| formula | space group | theory | energy above the hull (EAH) [meV/atom] | density [g/cm3] |
|---|---|---|---|---|
| cadmium manganese bromide Cd3MnBr8 | R-3m | r2SCAN+U+rVV10 | 3 | 5.03 |